## ZrCu5 in F-43m
r2SCAN+rVV10 results
unit-cell volume: 314.2 Å³
number of atoms in the cell: 24
volume per atom: 13.09 Å³

## hexagonal UZr2B6 in P6/mmm
PBE results
unit-cell volume: 95.31 Å³
number of atoms in the cell: 9

## monoclinic Zr4AsSe2S3 in C2/m
r²SCAN results
unit-cell volume: 443.0 Å³
number of formula units Z: 2

## tetragonal Zr2PdGa in P4/mmm
r²SCAN results
unit-cell volume: 73.68 Å³
number of formula units Z: 1

## Hf3N4 in R-3m
r²SCAN results
unit-cell volume (hexagonal axes): 251.9 Å³
number of formula units Z: 3

## hexagonal Na2S in P63/mmc
SevenNet-l3i5 (machine-learned potential) results
unit-cell volume (Z = 2): 124.8 Å³

## β-K2CO3 in C2/c
r²SCAN results
unit-cell volume: 372.2 Å³
number of atoms in the cell: 24
volume per atom: 15.51 Å³

## tetragonal UPAs in P4/nmm
PBEsol results
unit-cell volume: 113.5 Å³
number of formula units Z: 2
volume per atom: 18.91 Å³

## tetragonal Ta2NbRu3 in P4/mmm
SevenNet-l3i5 (machine-learned potential) results
unit-cell volume (6 atoms): 96.90 Å³

## half-Heusler TmNiSb
r²SCAN results
unit-cell volume (Z = 4): 249.4 Å³

## tetragonal Mg2OS in I-42d
MACE-MPA-0+D3(BJ) (machine-learned potential) results
unit-cell volume: 262.7 Å³
number of atoms in the cell: 16
volume per atom: 16.42 Å³

## Li2CdSiS2Se2 in Pm
PBEsol results
unit-cell volume (16 atoms): 349.9 Å³

## hexagonal NbP in P-6m2
PBE results
unit-cell volume (2 atoms): 32.15 Å³

## cubic Ti2WAl in Fm-3m
EAM (force field) results
unit-cell volume: 280.9 Å³
number of atoms in the cell: 16

## trigonal Ca4Be2As2S3 in P-3m1
r2SCAN+rVV10 results
unit-cell volume (11 atoms): 223.9 Å³

## double perovskite Ba2CuOsO6
SevenNet-l3i5 (machine-learned potential) results
remark: doubtful
unit-cell volume: 282.9 Å³
number of atoms in the cell: 20
volume per atom: 14.15 Å³

## tetragonal Zn3Sb2 in P42/nmc
PBEsol results
unit-cell volume: 963.1 Å³
number of atoms in the cell: 40

## monoclinic WFeBi2 in Cm
r2SCAN+rVV10 results
unit-cell volume: 3947 Å³
number of atoms in the cell: 160
volume per atom: 24.67 Å³

## hexagonal Ca5CAs2 in P-62m
r²SCAN results
unit-cell volume (Z = 9): 1988 Å³
volume per atom: 27.61 Å³

## tetragonal PbMoO4 in I41/amd
r2SCAN0 results
unit-cell volume (24 atoms): 406.8 Å³
volume per atom: 16.95 Å³

## tetragonal Zr5Ru4In in P4/mmm
HSE06 results
unit-cell volume (Z = 1): 181.1 Å³

## SrCaAsBr in P4/mmm
PBE results
unit-cell volume: 120.0 Å³
number of atoms in the cell: 4

## orthorhombic AuFeOSe in Cmme
SevenNet-0 (machine-learned potential) results
unit-cell volume: 327.5 Å³
number of formula units Z: 4

## orthorhombic AuAlTe2 in Pccm
r2SCAN+rVV10 results
unit-cell volume (Z = 2): 248.0 Å³